Simulation summary

When Sr2Bi [I4/mmm] is calculated with SevenNet-0 (machine-learned potential), the cell volume (12 atoms) is 483.2 Å³.

When Hf2MoPd [P4/mmm] is calculated with vdW-DF3-opt1, the cell volume (Z = 1) is 70.55 Å³.

When chalcopyrite magnesium silicon arsenide [I-42d] is calculated with PBE+D3, the volume of the unit cell is 378.9 Å³, the number of atoms in the cell is 16 and the volume per atom is 23.68 Å³.

We ran rVV10 on ordered Hf0.5Zr0.5SeTe [P-3m1] and found that its volume of the unit cell (6 atoms) is 170.9 Å³ and its volume per atom is 28.49 Å³.